Simulation summary

compound	space group	theory	result
orthorhombic FeTaSe3	Cmc2_1, #36	r2SCAN+rVV10	energy above hull 41 meV/atom; cohesive energy 4.95 eV/atom; states at Fermi level 0.15 per eV per atom; unenhanced Sommerfeld coefficient 1.70 mJ/(mol K²); density 7.25 g/cm³; formation energy with spin-orbit coupling -0.673 eV/atom
orthorhombic ordered LaGe0.5Si0.5	Amm2, #38	r2SCAN	energy above hull 16 meV/atom; cohesive energy 4.97 eV/atom; states at Fermi level 0.67 per eV per atom; unenhanced Sommerfeld coefficient 3.14 mJ/(mol K²); density 5.96 g/cm³
orthorhombic CeNiGa2	Cmmm, #65	r2SCAN	energy above hull 0.0 meV/atom; cohesive energy 4.22 eV/atom; states at Fermi level 0.79 per eV per atom; unenhanced Sommerfeld coefficient 7.44 mJ/(mol K²); density 7.41 g/cm³
tetragonal Nb9Ni4Ge	I4/mcm, #140	r2SCAN	energy above hull 20 meV/atom; cohesive energy 5.97 eV/atom; states at Fermi level 0.93 per eV per atom; unenhanced Sommerfeld coefficient 30.7 mJ/(mol K²); density 8.73 g/cm³
V4Cr2Ga3N3	C2/c	r2SCAN	energy above hull 57 meV/atom; cohesive energy 4.77 eV/atom; states at Fermi level 0.59 per eV per atom; unenhanced Sommerfeld coefficient 16.7 mJ/(mol K²); density 6.63 g/cm³
Sc5SeS4	Immm	r2SCAN	energy above hull 42 meV/atom; cohesive energy 5.49 eV/atom; states at Fermi level 0.53 per eV per atom; unenhanced Sommerfeld coefficient 12.6 mJ/(mol K²); density 3.94 g/cm³
tetragonal Na2TlSbSe4	I-4m2, #119	r2SCAN+rVV10	energy above hull 43 meV/atom; cohesive energy 2.95 eV/atom; states at Fermi level 0.20 per eV per atom; unenhanced Sommerfeld coefficient 3.84 mJ/(mol K²); density 5.83 g/cm³; formation energy with spin-orbit coupling -0.666 eV/atom
monoclinic Ca2Ir2Ga	C2/c, #15	r2SCAN	energy above hull 0.0 meV/atom; cohesive energy 4.89 eV/atom; states at Fermi level 0.52 per eV per atom; unenhanced Sommerfeld coefficient 6.15 mJ/(mol K²); density 8.53 g/cm³; formation energy with spin-orbit coupling -0.617 eV/atom
Zr2MnB2	P4/mbm	r2SCAN	energy above hull 134 meV/atom; cohesive energy 5.95 eV/atom; states at Fermi level 0.70 per eV per atom; unenhanced Sommerfeld coefficient 8.25 mJ/(mol K²); density 6.41 g/cm³
Ag2NiNpO6	R-3	r2SCAN+U	energy above hull 130 meV/atom; states at Fermi level 0.45 per eV per atom; unenhanced Sommerfeld coefficient 10.5 mJ/(mol K²); density 8.30 g/cm³; states at Fermi level with spin-orbit coupling 0.44 per eV per atom
rhombohedral Y3Ag4SnS8	R-3m, #166	r2SCAN	energy above hull 43 meV/atom; cohesive energy 4.39 eV/atom; states at Fermi level 0.09 per eV per atom; unenhanced Sommerfeld coefficient 3.5 mJ/(mol K²); density 5.25 g/cm³; formation energy with spin-orbit coupling -1.220 eV/atom
cubic YScCu4	F-43m, #216	r2SCAN	energy above hull 77 meV/atom; cohesive energy 4.12 eV/atom; states at Fermi level 0.83 per eV per atom; unenhanced Sommerfeld coefficient 11.82 mJ/(mol K²); density 6.80 g/cm³
tetragonal ZnAu2SnTe4	I-42m, #121	r2SCAN+rVV10	energy above hull 98 meV/atom; cohesive energy 3.00 eV/atom; states at Fermi level 0.10 per eV per atom; unenhanced Sommerfeld coefficient 2.00 mJ/(mol K²); density 7.28 g/cm³; formation energy with spin-orbit coupling -0.139 eV/atom
trigonal MgIrZnSi	P-3m1, #164	r2SCAN	energy above hull 22 meV/atom; cohesive energy 4.29 eV/atom; states at Fermi level 0.16 per eV per atom; unenhanced Sommerfeld coefficient 1.52 mJ/(mol K²); density 8.26 g/cm³; formation energy with spin-orbit coupling -0.535 eV/atom
hexagonal Ba2Zn6Ge3	P-62m, #189	r2SCAN	energy above hull 39 meV/atom; cohesive energy 2.59 eV/atom; states at Fermi level 0.23 per eV per atom; unenhanced Sommerfeld coefficient 5.9 mJ/(mol K²); density 6.22 g/cm³
Sr3Ni6As4P2	Immm	r2SCAN	energy above hull 37 meV/atom; cohesive energy 4.22 eV/atom; states at Fermi level 0.60 per eV per atom; unenhanced Sommerfeld coefficient 21.3 mJ/(mol K²); density 6.23 g/cm³